DFT results

formula & space group & theory & result \\
\hline
P2O3 & Fd-3m & MACE-MPA-0+D3(BJ) (machine-learned potential) & cell volume (Z = 16) 1603 Å³ \\
chalcopyrite silver gallium selenide & I$\bar{4}$2d & PET-OMAD-S+D3(BJ) (machine-learned potential) & unit-cell volume 375.8 Å³; number of atoms in the cell 16; volume per atom 23.49 Å³ \\